Calculated properties

compound & symmetry & theory & result \\
\hline
Hf$_2$CoAl$_8$ & P4/mmm, no. 123 & DFT (r2SCAN) & bulk modulus B 120 GPa \\
pyrite-type manganese disulphide & - & DFT (PBE) & rigidity modulus μ of the isotropic aggregate 36.8 GPa; isotropic Young's modulus 87.1 GPa; aggregate Poisson's ratio 0.185; elastic stiffness constant C$_{11}$ 98.7 GPa; elastic stiffness constant C$_{12}$ 19.7 GPa; elastic stiffness constant C$_{13}$ 19.7 GPa \\